First-principles data

PBEsol with spin–orbit coupling run on HfMoP (space group P-62m) finished: Drude plasma energy = 2.4 eV, root-mean-square Fermi velocity = 0.30 ×10⁶ m/s, logarithmic moment ωln of the Eliashberg function = 21 meV, Allen–Dynes root-mean-square phonon frequency ω2 = 26 meV, λ⟨(ħω)²⟩ = 170 meV², phonon energy at 50% of the integrated e-ph coupling strength λ = 22 meV